| crystal | symmetry | functional | result |
|---|---|---|---|
| AlIrMn2 | F-43m | MACE-MPA-0 (machine-learned potential) | volume of the unit cell 213.0 Å³; number of atoms in the cell 16; volume per atom 13.31 Å³ |
| Sc2GeS | P3m1 | OFR2 | conventional cell volume 153.1 Å³; number of formula units Z 2 |
| Sn2Fe3Nb2 | R3m | BEEF-vdW | volume of the unit cell (hexagonal axes, 21 atoms) 334.4 Å³ |
| WAs2 | C2/m | PET-OMAD-S (machine-learned potential) | volume of the unit cell (12 atoms) 200.9 Å³ |
| GdRhC6 | P6/mmm | DFT-r2SCAN | unit cell volume (16 atoms) 186.6 Å³ |
| GaCo2As | P21 | DFT-PBE | cell volume V 100.9 Å³; number of formula units Z 2 |
| Ni3Fe2Mn | P4/mmm | MEAM (force field) | unit cell volume (6 atoms) 69.38 Å³ |
| Al2Rh2Sr | P4/nmm | PET-OMat-S (machine-learned potential) | volume of the unit cell (10 atoms) 194.4 Å³; volume per atom 19.44 Å³ |